DFT results

cubic Ta2O3N [Pn-3m] | r2SCAN, from the Fermi surface | average plasma frequency 2.64 eV